Task: estimate the DFT-r2SCAN result for CmSi2 (I41/amd).
Answer: magnetic moment 2.20 μB per atom

Task: estimate the DFT-r2SCAN result for Ru5 Si4 Zn1 (P4/mmm).
Answer: permittivity at 633 nm (ε1) 2.7 and permittivity at 633 nm (ε2) 9.5

Task: estimate the DFT-r2SCAN result for Cl8 Li3 Mn2 (C2/m).
Answer: Curie temperature 95 K, mean field temperature 118 K, Curie Weiss temperature 118 K and magnon bandwidth 24 meV

Q: What does DFT-r2SCAN give for tetragonal Mn3Ga (-1% strain applied along the [001] axis)?
A: The volume is 13.3 Å³ per atom.

Q: What does r²SCAN + SOC give for Bi1 Cu1 S4 Zr1 (Imma) (remark: The undoped crystal's own electrons and holes change the coefficient by 10 μV/K or more up to 10¹⁹ per cm³ at 600 K and up to 10²⁰ at 900 K, and the second set's often at heavier doping and lower temperature too. Those values, of which some even have their sign reversed, hang on the gap, and on giving electrons and holes the same relaxation time. r2SCAN usually makes a gap too narrow. HSE06 gives these bands a gap of 0.87 eV)?
A: The undoped conductivity over relaxation time (300 K) is 0.00064 ×10¹⁸ per Ω m s, the undoped conductivity over relaxation time (600 K) is 0.084 ×10¹⁸ per Ω m s and the undoped conductivity over relaxation time (900 K) is 0.58 ×10¹⁸ per Ω m s.

Q: What does r²SCAN+rVV10 give for HfCuBi (Pmma)?
A: The resistivity times mean free path along worst axis is 140 ×10⁻¹⁶ Ω m².

Task: estimate the r²SCAN+U result for iron(II) selenate (Pmn21).
Answer: largest spin moment within a sphere 3.47 μB and best other order less best altermagnet -2.8 meV per magnetic atom

Task: estimate the vdW-DF-cx result for Fe3Si (Fm-3m).
Answer: spin moment of Fe 2.51 μB
Measurements on it find an ordered moment of 2.23 μB (DO3, for Fe, D site, 8 nearest Fe neighbours, neutron diffraction).